Computed values

When Ta3C2 (Fddd) is calculated with DFT-r2SCAN, the unit-cell volume (Z = 16) is 1027 Å³ and the volume per atom is 12.84 Å³.
When Zn2Ti3O8 (Cmce) is calculated with DFT-r2SCAN, the unit-cell volume (Z = 4) is 592.3 Å³.